First-principles data

According to vdW-DF2, bismuthinite (Bi₂S₃) (space group Pnma) has a volume of the unit cell (Z = 4) of 576.4 Å³.
At the PBEsol level, WGeO₄ (space group P4/mmm) shows a volume of the unit cell of 57.42 Å³, a number of atoms in the cell of 6 and a volume per atom of 9.570 Å³.
According to r2SCAN+rVV10, TaSbO₄ (space group Pnna) has a volume of the unit cell of 323.5 Å³ and a number of atoms in the cell of 24.
According to PW91, ZrCo₄Al₈ (space group I4/mmm) has a volume of the unit cell (26 atoms) of 360.7 Å³.